First-principles data

HSE06+SOC gives mobile holes (h⁺) in YCuSnSe2S (space group Cmcm) a peak relaxation-time-normalized power factor at room temperature of 15 ×10¹⁰ W/(m K² s), a peak relaxation-time-normalized power factor at 600 K of 34 ×10¹⁰ W/(m K² s) and a peak relaxation-time-normalized power factor at 900 K of 49 ×10¹⁰ W/(m K² s).
HSE06+SOC predicts that n-type conduction in TeSe2O6 (space group P2_1/c) has a maximum power factor per unit relaxation time (PF/τ) for Seebeck magnitudes ≥ 100 μV/K at room temperature of 4.1 ×10¹⁰ W/(m K² s).
r2SCAN+SOC gives mobile holes (h⁺) in Cu2ZnSnTe2Se2 (space group Fmm2) (remark: The undoped crystal's own electrons and holes change the coefficient by 10 μV/K or more up to 10²⁰ per cm³ at 300 K, up to 10²⁰ at 600 K and up to 10²¹ at 900 K, and the second set's often at heavier doping and lower temperature too. Those values hang on the overlap, and on giving electrons and holes the same relaxation time. r2SCAN can close a real gap. HSE06 gives these bands a gap of 0.19 eV) a peak relaxation-time-normalized power factor at room temperature of 9.5 ×10¹⁰ W/(m K² s), a peak relaxation-time-normalized power factor at 600 K of 30 ×10¹⁰ W/(m K² s) and a peak relaxation-time-normalized power factor at 900 K of 48 ×10¹⁰ W/(m K² s).
r2SCAN+SOC gives n-type conduction in hexagonal gallium sesquisulfide a peak relaxation-time-normalized power factor at room temperature of 7.9 ×10¹⁰ W/(m K² s), a peak relaxation-time-normalized power factor at 600 K of 19 ×10¹⁰ W/(m K² s) and a peak relaxation-time-normalized power factor at 900 K of 29 ×10¹⁰ W/(m K² s).
r2SCAN+SOC gives n-type conduction in NaCl-type erbium antimonide (remark: The undoped crystal's own electrons and holes change the coefficient by 10 μV/K or more up to 10²⁰ per cm³ at 300 K, up to 10²¹ at 600 K and up to 10²¹ at 900 K, and the second set's often at heavier doping and lower temperature too. Those values hang on the overlap, and on giving electrons and holes the same relaxation time. r2SCAN can close a real gap. In the DFT code and without spin-orbit coupling, HSE06 gives these bands no gap) a peak relaxation-time-normalized power factor at room temperature of 1.4 ×10¹⁰ W/(m K² s), a peak relaxation-time-normalized power factor at 600 K of 5.4 ×10¹⁰ W/(m K² s) and a peak relaxation-time-normalized power factor at 900 K of 12 ×10¹⁰ W/(m K² s).
HSE06+SOC gives electrons in Se2S (space group P1) a peak relaxation-time-normalized power factor at room temperature of 8.0 ×10¹⁰ W/(m K² s), a peak relaxation-time-normalized power factor at 600 K of 19 ×10¹⁰ W/(m K² s) and a peak relaxation-time-normalized power factor at 900 K of 32 ×10¹⁰ W/(m K² s).
r2SCAN+SOC gives n-type conduction in K2C2O4·H2O (space group C2/c) (remark: The electrons are so heavy that they may hop rather than move in bands, which the calculation assumes) a peak relaxation-time-normalized power factor at room temperature of 9.8 ×10¹⁰ W/(m K² s) and a peak relaxation-time-normalized power factor at 900 K of 8.6 ×10¹⁰ W/(m K² s).
r2SCAN+SOC predicts that mobile holes (h⁺) in silicon pyrophosphate (space group P2_1/c) has a peak relaxation-time-normalized power factor at room temperature of 9.5 ×10¹⁰ W/(m K² s), a peak relaxation-time-normalized power factor at 600 K of 20 ×10¹⁰ W/(m K² s) and a peak relaxation-time-normalized power factor at 900 K of 28 ×10¹⁰ W/(m K² s).
r2SCAN+SOC gives mobile holes (h⁺) in alpha-zirconium diiodide (remark: The undoped crystal's own electrons and holes change the coefficient by 10 μV/K or more up to 10¹⁸ per cm³ at 300 K, up to 10²⁰ at 600 K and up to 10²⁰ at 900 K, and the second set's often at heavier doping and lower temperature too. Those values, of which some even have their sign reversed, hang on the gap, and on giving electrons and holes the same relaxation time. r2SCAN usually makes a gap too narrow) a peak relaxation-time-normalized power factor at room temperature of 6.4 ×10¹⁰ W/(m K² s), a peak relaxation-time-normalized power factor at 600 K of 13 ×10¹⁰ W/(m K² s) and a peak relaxation-time-normalized power factor at 900 K of 23 ×10¹⁰ W/(m K² s).
r2SCAN+SOC gives holes in AgCdAlTe3 (space group Cm) (remark: The undoped crystal's own electrons and holes change the coefficient by 10 μV/K or more up to 10¹⁸ per cm³ at 900 K, and the second set's often at heavier doping and lower temperature too. Those values hang on the gap, and on giving electrons and holes the same relaxation time. r2SCAN usually makes a gap too narrow. HSE06 gives these bands a gap of 1.22 eV) a peak relaxation-time-normalized power factor at room temperature of 9.8 ×10¹⁰ W/(m K² s), a peak relaxation-time-normalized power factor at 600 K of 20 ×10¹⁰ W/(m K² s) and a peak relaxation-time-normalized power factor at 900 K of 29 ×10¹⁰ W/(m K² s).
HSE06+SOC gives n-type conduction in MgZnSn2As4 (space group I-4) a maximum power factor per unit relaxation time (PF/τ) for Seebeck magnitudes ≥ 100 μV/K at room temperature of 1.0 ×10¹⁰ W/(m K² s) and a maximum power factor per unit relaxation time (PF/τ) for Seebeck magnitudes ≥ 100 μV/K at 600 K of 3.1 ×10¹⁰ W/(m K² s).
r2SCAN+SOC predicts that holes in Na2ZnSi2O6 (space group Fdd2) (remark: The holes are so heavy that they may hop rather than move in bands, which the calculation assumes) has a peak relaxation-time-normalized power factor at room temperature of 8.7 ×10¹⁰ W/(m K² s), a peak relaxation-time-normalized power factor at 600 K of 9.8 ×10¹⁰ W/(m K² s) and a peak relaxation-time-normalized power factor at 900 K of 9.0 ×10¹⁰ W/(m K² s).
r2SCAN+SOC predicts that mobile holes (h⁺) in Sn(NH2)2F2 (space group C2/m) has a peak relaxation-time-normalized power factor at room temperature of 34 ×10¹⁰ W/(m K² s), a peak relaxation-time-normalized power factor at 600 K of 54 ×10¹⁰ W/(m K² s) and a peak relaxation-time-normalized power factor at 900 K of 65 ×10¹⁰ W/(m K² s).
r2SCAN+SOC gives mobile holes (h⁺) in Ag2As3 (space group C2/m) (remark: The undoped crystal's own electrons and holes change the coefficient by 10 μV/K or more up to 10¹⁹ per cm³ at 600 K and up to 10²⁰ at 900 K, and the second set's often at heavier doping and lower temperature too. Those values, of which some even have their sign reversed, hang on the gap, and on giving electrons and holes the same relaxation time. r2SCAN usually makes a gap too narrow. HSE06 gives these bands a gap of 0.75 eV) a peak relaxation-time-normalized power factor at room temperature of 20 ×10¹⁰ W/(m K² s), a peak relaxation-time-normalized power factor at 600 K of 43 ×10¹⁰ W/(m K² s) and a peak relaxation-time-normalized power factor at 900 K of 58 ×10¹⁰ W/(m K² s).
HSE06+SOC gives n-type conduction in Ge3AsP2 (space group C2/m) a peak relaxation-time-normalized power factor at room temperature of 29 ×10¹⁰ W/(m K² s).
HSE06+SOC predicts that electrons in wollastonite (CaSiO3) (space group P-1) has a peak relaxation-time-normalized power factor at room temperature of 2.9 ×10¹⁰ W/(m K² s), a peak relaxation-time-normalized power factor at 600 K of 8.1 ×10¹⁰ W/(m K² s) and a peak relaxation-time-normalized power factor at 900 K of 15 ×10¹⁰ W/(m K² s).
HSE06+SOC predicts that holes in PbAl2S4 (space group Cccm) has a peak relaxation-time-normalized power factor at room temperature of 18 ×10¹⁰ W/(m K² s), a peak relaxation-time-normalized power factor at 600 K of 36 ×10¹⁰ W/(m K² s) and a peak relaxation-time-normalized power factor at 900 K of 46 ×10¹⁰ W/(m K² s).
r2SCAN+SOC gives mobile holes (h⁺) in CaZnPb (space group P6_3mc) (remark: The undoped crystal's own electrons and holes change the coefficient by 10 μV/K or more up to 10²⁰ per cm³ at 300 K, up to 10²⁰ at 600 K and up to 10²¹ at 900 K, and the second set's often at heavier doping and lower temperature too. Those values, of which some even have their sign reversed, hang on the overlap, and on giving electrons and holes the same relaxation time. r2SCAN can close a real gap. HSE06 gives these bands no gap) a peak relaxation-time-normalized power factor at room temperature of 1.4 ×10¹⁰ W/(m K² s), a peak relaxation-time-normalized power factor at 600 K of 4.7 ×10¹⁰ W/(m K² s) and a peak relaxation-time-normalized power factor at 900 K of 6.6 ×10¹⁰ W/(m K² s).
HSE06+SOC gives n-type conduction in PdSnS3 (space group C2/m) a peak relaxation-time-normalized power factor at room temperature of 6.8 ×10¹⁰ W/(m K² s), a peak relaxation-time-normalized power factor at 600 K of 20 ×10¹⁰ W/(m K² s) and a peak relaxation-time-normalized power factor at 900 K of 37 ×10¹⁰ W/(m K² s).
r2SCAN+SOC predicts that mobile holes (h⁺) in Al2SbP (space group P-4m2) (remark: The undoped crystal's own electrons and holes change the coefficient by 10 μV/K or more up to 10¹⁸ per cm³ at 900 K, and the second set's often at heavier doping and lower temperature too. Those values hang on the gap, and on giving electrons and holes the same relaxation time. r2SCAN usually makes a gap too narrow. HSE06 gives these bands a gap of 1.05 eV) has a maximum power factor per unit relaxation time (PF/τ) for Seebeck magnitudes ≥ 100 μV/K at room temperature of 5.7 ×10¹⁰ W/(m K² s).
r2SCAN+SOC predicts that n-type conduction in hafnium titanate (space group I4_1/a) has a peak relaxation-time-normalized power factor at room temperature of 22 ×10¹⁰ W/(m K² s), a peak relaxation-time-normalized power factor at 600 K of 36 ×10¹⁰ W/(m K² s) and a peak relaxation-time-normalized power factor at 900 K of 37 ×10¹⁰ W/(m K² s).
r2SCAN+SOC gives n-type conduction in CaBi2F12 (space group P-1) a peak relaxation-time-normalized power factor at room temperature of 4.1 ×10¹⁰ W/(m K² s), a peak relaxation-time-normalized power factor at 600 K of 9.2 ×10¹⁰ W/(m K² s) and a peak relaxation-time-normalized power factor at 900 K of 12 ×10¹⁰ W/(m K² s).
HSE06+SOC gives mobile holes (h⁺) in Ga2Ge2O7 (space group P2_1/c) a peak relaxation-time-normalized power factor at room temperature of 31 ×10¹⁰ W/(m K² s), a peak relaxation-time-normalized power factor at 600 K of 35 ×10¹⁰ W/(m K² s) and a peak relaxation-time-normalized power factor at 900 K of 34 ×10¹⁰ W/(m K² s).
r2SCAN+SOC gives n-type conduction in rutile platinum(IV) oxide (space group P4_2/mnm) (remark: The undoped crystal's own electrons and holes change the coefficient by 10 μV/K or more up to 10²¹ per cm³ at 300 K, up to 10²¹ at 600 K and up to 10²¹ at 900 K, and the second set's often at heavier doping and lower temperature too. Those values hang on the overlap, and on giving electrons and holes the same relaxation time. r2SCAN can close a real gap. HSE06 gives these bands a gap of 0.74 eV) a peak relaxation-time-normalized power factor at room temperature of 5.5 ×10¹⁰ W/(m K² s), a peak relaxation-time-normalized power factor at 600 K of 28 ×10¹⁰ W/(m K² s) and a peak relaxation-time-normalized power factor at 900 K of 46 ×10¹⁰ W/(m K² s).